Calculated properties

At the PBE level, B6 La1 V2 in Immm shows a calculated band gap of 0.00 eV.
At the DD-r2SCANH with spin-orbit coupling level, H2 Hg1 O4 P1 in P-1 shows a calculated band gap of 6.15 eV.
At the r2SCAN+rVV10 level, Cs3 F6 Ga1 in C2/m shows a shear modulus G of 7 GPa and an E-modulus of 19 GPa.
At the r2SCAN, static, by perturbation theory level, K1 Nb1 O6 W1 in R3m shows a static powder d_eff of 22.38 pm/V and a max. static d_eff (all polarizations parallel) of 29.34 pm/V.